First-principles data

Sr2InO(OH)3 [P3m1] was studied in r²SCAN, where its volumetric mass density equals 3.59 g cm⁻³ and its cohesion energy equals 4.28 eV atom⁻¹. Zr2Ta2CN [No. 156] was studied in r²SCAN, where its volumetric mass density equals 10.53 g cm⁻³, its mean NN distance equals 2.221 Å, its lattice parameter a equals 3.180 Å, its cell length c equals 10.27 Å and its ⟨dNN⟩ (Zr site, 3-fold coordination) equals 2.298 Å. amorphous ZnO-Ga2O3-In2O3 (molar ratio 65.8:22.8:11.4) was studied in r2SCAN+rVV10 (remark: a learned potential made the glass), where its gravimetric density equals 5.663 g cm⁻³, its Young modulus equals 99.981 GPa, its mean cation coordination number equals 4.567, its average bond distance equals 1.994 Å and its ΔEf equals -1.756 eV atom⁻¹. Within r2SCAN+rVV10, amorphous SiO2–MgO–SrO (83 mol% SiO2, 10 mol% MgO, 7 mol% SrO) (remark: a learned potential made the glass) is found to have a gravimetric density of 2.485 g cm⁻³, a Young modulus of 64.125 GPa, a mean cation coordination number of 4.243, an average bond distance of 1.779 Å and a ΔEf of -2.985 eV atom⁻¹. Sn2ZnCoO6 [No. 146] was studied in PBEsol, where its volumetric mass density equals 6.714 g cm⁻³, its mean NN distance equals 2.030 Å, its lattice parameter a equals 5.301 Å, its cell length c equals 13.95 Å and its ⟨dNN⟩ (Co site, 6-fold coordination) equals 2.111 Å. Ge2Ta2O7 [Cmc21] was studied in r²SCAN, where its volumetric mass density equals 7.08 g cm⁻³. Within r2SCAN+U+rVV10, Ti2I5Br [No. 38] is found to have a volumetric mass density of 4.67 g cm⁻³ and a formation enthalpy with spin-orbit coupling of -0.978 eV atom⁻¹. amorphous Si56Mg44 oxynitride with 21% N was studied in r2SCAN+rVV10 (remark: a learned potential made the glass), where its specific mass equals 2.83 g cm⁻³. Hf2Ba2Ge3O12 [No. 4] was studied in r²SCAN, where its volumetric mass density equals 6.15 g cm⁻³, its E_hull (compound itself excluded from the hull) equals 14 meV per atom and its cohesion energy equals 6.09 eV atom⁻¹. Within r2SCAN+rVV10, amorphous Lu2O3–HfO2–Ta2O5 (29 mol% Lu2O3, 55.1 mol% HfO2, 15.9 mol% Ta2O5) (remark: a learned potential made the glass) is found to have a gravimetric density of 9.013 g cm⁻³, a Young modulus of 123 GPa, a mean cation coordination number of 6.24, an average bond distance of 2.133 Å and a ΔEf of -3.59 eV atom⁻¹. amorphous 24Y2O3·21Al2O3·55SiO2 was studied in r2SCAN+rVV10 (remark: a learned potential made the glass), where its specific mass equals 3.51 g cm⁻³. MoW2Te4S2 [No. 156] was studied in r2SCAN+rVV10, where its volumetric mass density equals 8.14 g cm⁻³. Pt5Lu [No. 65] was studied in r²SCAN, where its volumetric mass density equals 19.59 g cm⁻³, its E_hull (compound itself excluded from the hull) equals 17 meV per atom, its cohesion energy equals 6.18 eV atom⁻¹ and its Fermi-level density of states equals 0.97 per eV per atom. Within r2SCAN+rVV10, amorphous B2O3–Al2O3–SiO2 (56.1 mol% B2O3, 19.3 mol% Al2O3, 24.6 mol% SiO2) (remark: a learned potential made the glass) is found to have a gravimetric density of 2.096 g cm⁻³, a Young modulus of 45.917 GPa, a mean cation coordination number of 3.451, an average bond distance of 1.521 Å and a ΔEf of -2.716 eV atom⁻¹. Within r²SCAN, Bi2SnRh4Ti [No. 139] is found to have a volumetric mass density of 11.56 g cm⁻³, an E_hull (compound itself excluded from the hull) of 216 meV per atom, a cohesion energy of 4.61 eV atom⁻¹ and a Fermi-level density of states of 0.53 per eV per atom. Within r2SCAN+rVV10, amorphous TiO2–La2O3–Nb2O5 (88.3 mol% TiO2, 7.3 mol% La2O3, 4.5 mol% Nb2O5) (remark: a learned potential made the glass) is found to have a specific mass of 4.45 g cm⁻³. Pd2NpSi2 [No. 139] was studied in r²SCAN, where its volumetric mass density equals 9.65 g cm⁻³, its E_hull (compound itself excluded from the hull) equals -67 meV per atom, its cohesion energy equals 5.22 eV atom⁻¹ and its Fermi-level density of states equals 0.56 per eV per atom. ZnMgS2 [No. 156] was studied in r²SCAN, where its volumetric mass density equals 3.31 g cm⁻³, its E_hull (compound itself excluded from the hull) equals 99 meV per atom and its cohesion energy equals 3.49 eV atom⁻¹. Within r²SCAN, amorphous Ni50W24Ta14B12 (at.%) (remark: a learned potential made the glass) is found to have a specific mass of 13.4 g cm⁻³. Zn3CuMg [No. 156] was studied in r²SCAN, where its volumetric mass density equals 6.44 g cm⁻³, its E_hull (compound itself excluded from the hull) equals 29 meV per atom, its cohesion energy equals 2.13 eV atom⁻¹ and its Fermi-level density of states equals 0.22 per eV per atom. Within r²SCAN, MoYB4 [No. 55] is found to have a volumetric mass density of 5.96 g cm⁻³, an E_hull (compound itself excluded from the hull) of -41 meV per atom and a cohesion energy of 6.43 eV atom⁻¹. Within r²SCAN, Cu2YSb2 [No. 63] is found to have a volumetric mass density of 7.42 g cm⁻³. Within r²SCAN, Sc4GeTe2 [No. 122] is found to have a volumetric mass density of 5.42 g cm⁻³, a cohesion energy of 4.53 eV atom⁻¹ and a Fermi-level density of states of 0.852 per eV per atom. amorphous Al2O3–P2O5–B2O3 (64 mol% Al2O3, 25 mol% P2O5, 11 mol% B2O3) was studied in r2SCAN+rVV10 (remark: a learned potential made the glass), where its gravimetric density equals 2.797 g cm⁻³, its Young modulus equals 101.102 GPa, its mean cation coordination number equals 4.204, its average bond distance equals 1.696 Å and its ΔEf equals -2.916 eV atom⁻¹.